Calculated properties

ordered PbSi0.25Ge0.75 (space group No. 160) by DFT (LDA) => unit cell volume (hexagonal axes) 673.5 Å³, number of atoms in the cell 24, volume per atom 28.06 Å³
CaCuSi (space group No. 187) by r2SCAN+rVV10 => unit cell volume (Z = 1) 59.37 Å³, volume per atom 19.79 Å³
WMoPd4 (space group P4/mmm) by MACE-MPA-0 (machine-learned potential) => unit cell volume (6 atoms) 92.81 Å³, volume per atom 15.47 Å³
PbHg5S2Se4 (space group No. 8) by DFT-PBEsol => unit cell volume (24 atoms) 687.3 Å³, volume per atom 28.64 Å³
KCaI3 (space group Cmcm) by DFT-r2SCAN => unit cell volume (Z = 4) 814.6 Å³
NaHS (space group R3m) by PET-MAD-S 1.6 (machine-learned potential) => unit cell volume (hexagonal axes, Z = 3) 152.3 Å³, volume per atom 16.93 Å³
BaAl2TiO6 (space group No. 15) by DFT-r2SCAN => unit cell volume 561.6 Å³, number of atoms in the cell 40
KBeAs (space group Pnma) by DFT-r2SCAN => unit cell volume 293.0 Å³, number of atoms in the cell 12
AuLi (space group Pmma) by DFT-PBEsol => unit cell volume 58.53 Å³, number of atoms in the cell 4
Sc2Ni2SnSb (space group No. 115) by DFT-r2SCAN => unit cell volume 113.8 Å³, number of atoms in the cell 6
ordered Sc0.5Ga0.5N (space group No. 74) by DFT-PBEsol => unit cell volume (32 atoms) 331.3 Å³, volume per atom 10.35 Å³
Cs2CaCd2Se4 (space group C2/m) by PET-MAD-S 1.6 (machine-learned potential) => unit cell volume 581.6 Å³, number of atoms in the cell 18
SbH2Cl6 (space group No. 15) by r2SCAN+rVV10 => unit cell volume 852.1 Å³, number of formula units Z 4, volume per atom 23.67 Å³
GdAgOTe (space group P4/nmm) by DFT-HSE06 => unit cell volume 166.7 Å³, number of atoms in the cell 8, volume per atom 20.84 Å³
HfAuLi2 (space group No. 216) by DFT-r2SCAN => unit cell volume 265.3 Å³, number of formula units Z 4
Hf3SnS5Se2Te (space group Cm) by PET-MAD-S 1.6 (machine-learned potential) => unit cell volume 598.4 Å³, number of atoms in the cell 24